Calculated properties

Rb2SI4 in I4/mmm | MACE-MPA-0+D3(BJ) (machine-learned potential) | conventional cell volume 648.4 Å³ | number of atoms in the cell 14
ordered Mg0.5Zn0.5GeSb2 in I-4 | MACE-MPA-0 (machine-learned potential) | conventional cell volume (16 atoms) 493.2 Å³